We ran r2SCAN+rVV10 on cubic ZnS(110) on top of tetragonal CuAlS2(110) and found that its work per unit area to separate the interface into two free surfaces is 1.42 J/m², its shortest nearest-neighbor distance across the interface is 2.26 Å and its interfacial dipole energy is -0.293 eV.
We ran DFT-LDA on the Pb_Sb defect in rhombohedral SnSbAs2 (R3m, no. 160) (site fraction 1/7) (remark: doubtful: it includes the strain energy of another functional's geometry) and found that its energy of substitution is -0.08 eV.
When chalcopyrite BeGeAs2 (1 1 0) (7.6 Å slab) is calculated with MS2, the surface electron affinity is 4.72 eV.
When monoclinic Mo2TaO8 (C2/m, no. 12) is calculated with MACE-MPA-0 (machine-learned potential), the volume is 16.5 Å³/atom.
When cubic Ti3MgN4 (Pm-3m, no. 221) is calculated with r2SCAN meta-GGA, the formation energy is -1.74 eV/atom.
When monoclinic PbSeO4 (P2_1/c, no. 14) is calculated with r2SCAN meta-GGA, the ion-clamped dielectric constant is 3.81, the ionic dielectric constant is 17.8, the refractive index is 1.95, the Δn is 0.065, the optical reflectivity at photon energies below Eg is 0.104 and the electronic part of the polarisability (αel) is 10.5 Å³ per formula unit. As measured, it has a refractive index of 1.98 (at 589 nm, greatest principal value).
When tetragonal Ir4CaSi2 (P4_2/mnm, no. 136) is calculated with r2SCAN meta-GGA, the mean Bader atomic volume of calcium is 12.2 Å³, the mean Bader atomic volume of iridium is 19.0 Å³ and the mean Bader atomic volume of silicon is 10.9 Å³.
When an atomically thin sheet of trigonal SnNbHfS6 (P312, no. 149) (1 ML) is calculated with rev-vdW-DF2, the theoretical energy band gap is 0.00 eV.